Computed values

| crystal | symmetry | functional | result |
|---|---|---|---|
| Pd5CdSe | P4/mmm | MACE-MPA-0 (machine-learned potential) | unit cell volume (7 atoms) 118.8 Å³ |
| beta-quartz GeO2 | - | r²SCAN | volume of the unit cell 147.0 Å³; number of formula units Z 3; volume per atom 16.33 Å³ |
| ZrNH | P4_2/mmc | OFR2 | unit cell volume (Z = 2) 62.58 Å³ |
| ZnO | R3m | r²SCAN | unit-cell volume (hexagonal axes) 283.2 Å³; number of atoms in the cell 24; volume per atom 11.80 Å³ |
| AlSbO4 | Pnc2 | r²SCAN | conventional cell volume (Z = 2) 120.8 Å³ |
| Sn2Ge5Si | Fmm2 | GFN1-xTB (tight binding) | unit cell volume 821.9 Å³; number of formula units Z 4; volume per atom 25.68 Å³ |
| TiSiO4 | C2 | GGA-PBEsol | volume of the conventional unit cell (Z = 4) 493.5 Å³ |
| MgSnO3 | P2_1/m | MACE-MPA-0+D3(BJ) (machine-learned potential) | cell volume V (10 atoms) 137.7 Å³; volume per atom 13.77 Å³ |